First-principles data

## ScFe2Ge [P63/mmc], (0001) surface plane
PBEsol results
E_surf: 1.41 J/m2

## Mo5Ga [P-3m1], (11-21) surface plane
r2SCAN results
E_surf: 2.71 J/m2

## Hf3N4 [Pnma], (302) surface
r²SCAN+rVV10 results
remark: may be polar
E_surf: 2.32 J/m2

## Mn4Os2Zn2C [P4/mmm], (113) surface
r2SCAN results
E_surf: 2.06 J/m2

## LaMg2Ni9 [R-3m], (11-23) surface plane
r2SCAN results
E_surf: 1.85 J/m2

## PtSnS4 [P-3m1], (10-16) surface plane
r²SCAN+rVV10 results
E_surf: 0.57 J/m2

## silver phosphate [C2/c], (001) surface plane, outermost layer a half-occupied layer of Ag, subsurface Ag and O
r2SCAN results
E_surf: 0.49 J/m2

## protactinium tetrachloride [I41/amd], (001) surface plane, 7.5 Å slab
r2SCAN results
remark: doubtful: it includes the strain energy of another functional's geometry
E_surf: 0.07 J/m2

## Y2ScMgO [P4/mmm], (110) surface plane, outermost layer a half-occupied layer of Y, subsurface ScMgO
r2SCAN results
E_surf: 1.35 J/m2

## Ti3W3Al2 [R32], (10-10) surface plane, 4.1 Å slab
PBEsol results
E_surf: 2.35 J/m2

## EuIrSi3 [I4mm], (100) surface
r2SCAN results
E_surf: 1.28 J/m2

## La5IrGa2 [Pbam], (010) surface plane, 12.1 Å slab
PBEsol results
E_surf: 0.89 J/m2

## CaLa2Te4 [P2/m], (001) surface
r²SCAN+rVV10 results
E_surf: 0.48 J/m2

## scheelite-type LiBiF4, (001) surface plane, 5.6 Å slab
LDA results
remark: doubtful: it includes the strain energy of another functional's geometry
E_surf: 0.97 J/m2

## Sr2ScO3Cl [P-421m], (001) surface
r²SCAN+rVV10 results
E_surf: 0.29 J/m2

## Nb3Al2C [P4132], (001) surface plane, 7.1 Å slab
r2SCAN results
E_surf: 2.74 J/m2

## Ni3InSn [R-3m], (01-12) surface plane, ISPIN = 1
r2SCAN results
E_surf: 1.30 J/m2

## ordered Zr0.2Ti0.8 [I4/m], (110) surface plane, 13.9 Å slab
HSE06 results
remark: doubtful: it includes the strain energy of another functional's geometry
E_surf: 1.98 J/m2

## PtAuAsS2 [Cmc21], (130) surface plane
r2SCAN results
E_surf: 0.51 J/m2

## RbBiZnTe3 [Cmcm], (010) surface plane
r²SCAN+rVV10 results
E_surf: 0.31 J/m2

## Sc5S2 [C2/c], (100) surface
r²SCAN+rVV10 results
E_surf: 1.29 J/m2

## K3DyAs2S8 [C2/c], (010) surface, ending in half a plane of K over KS2
r²SCAN+rVV10 results
E_surf: 0.33 J/m2

## LaPd2Cd3 [P6/mmm], (21-30) surface plane
r2SCAN results
E_surf: 0.92 J/m2

## Ni2RhS4 [Imma], (110) surface plane
r²SCAN+rVV10 results
E_surf: 0.96 J/m2